The (112̄0) surface of copper chromium diselenide (CuCrSe₂) [#160] (7.3 Å thick film) was studied in r2SCAN, where its maximum site-projected spin moment equals 3.315 μ_B.